DFT results

Au1 Br3 Tl1 (Cmc2<sub>1</sub>) was studied in HSE06+D3, where its net magnetic moment μ equals 0.00 μ_B/atom.
Ga4 La1 Mg1 (P6/mmm) was studied in DFT (r2SCAN), where its stiffness coefficient c<sub>11</sub> equals 106 GPa, its stiffness coefficient c<sub>12</sub> equals 71.0 GPa, its stiffness coefficient c<sub>13</sub> equals 34.3 GPa, its stiffness coefficient c<sub>33</sub> equals 125 GPa and its stiffness coefficient c<sub>44</sub> equals 57.4 GPa.